Simulation summary

crystal & symmetry & method & result \\
\hline
Pt$_{11}$TiS$_{24}$ & R$\bar{3}$, #148 & rev-vdW-DF2 & unit cell volume (hexagonal axes, Z = 3) 2012 Å³ \\
B2 MgY & Pm$\bar{3}$m, #221 & r2SCAN & cell volume V (2 atoms) 55.53 Å³ \\
Ho-211 (BaHo$_{2}$CuO$_{5}$) & - & r2SCAN0 & volume of the conventional unit cell (36 atoms) 478.1 Å³; volume per atom 13.28 Å³ \\
CsCl-type CaPd & Pm-3m & r2SCAN & unit cell volume 43.02 Å³; number of formula units Z 1 \\
Pb$_{5}$SnS$_{5}$Te & P3m1, #156 & rVV10 & volume of the conventional unit cell 351.0 Å³; number of atoms in the cell 12 \\
BaTiSi$_{3}$O$_{9}$ & P$\bar{6}$c2, #188 & rev-vdW-DF2 & unit cell volume 378.6 Å³; number of atoms in the cell 28 \\
Sc$_{6}$Mg$_{3}$O & R$\bar{3}$m, #166 & r2SCAN & cell volume V (hexagonal axes) 1283 Å³; number of formula units Z 6 \\
HfSnO$_{4}$ & Pnc2, #30 & r2SCAN & cell volume V 144.2 Å³; number of formula units Z 2; volume per atom 12.02 Å³ \\